Calculated properties

Crystal  Symmetry  Theory  Result
copper dialuminide (CuAl2)  Immm  DFT (r2SCAN)  ratio of the second-greatest to the greatest of the three principal plasma energies 0.93; share of sunlight that a flat surface absorbs 17 %; transmittance of daylight through a film 10 nm thick 21 %; plasmonic quality −ε1/ε2 at 633 nm 1.51; reflectance at 633 nm 80 %; contrast of the reflectance between polarisations at 633 nm 9 points
CoFe3Pa2  Cm  DFT (r2SCAN)  ratio of the second-greatest to the greatest of the three principal plasma energies 0.73; share of sunlight that a flat surface absorbs 40 %; transmittance of daylight through a film 10 nm thick 16 %; plasmonic quality −ε1/ε2 at 633 nm 0.00; reflectance at 633 nm 58 %; contrast of the reflectance between polarisations at 633 nm 7 points
Mn2BiO6  P-31m  DFT (r2SCAN)  ratio of the second-greatest to the greatest of the three principal plasma energies 0.88; share of sunlight that a flat surface absorbs 73 %; transmittance of daylight through a film 10 nm thick 68 %; plasmonic quality −ε1/ε2 at 633 nm 0.00; reflectance at 633 nm 20 %; contrast of the reflectance between polarisations at 633 nm 0 points
Be4Cu3Ni  I4/mmm  DFT (r2SCAN)  ratio of the second-greatest to the greatest of the three principal plasma energies 1; share of sunlight that a flat surface absorbs 17 %; transmittance of daylight through a film 10 nm thick 49 %; plasmonic quality −ε1/ε2 at 800 nm 5.48; reflectance at 800 nm 94 %; contrast of the reflectance between polarisations at 800 nm 1 points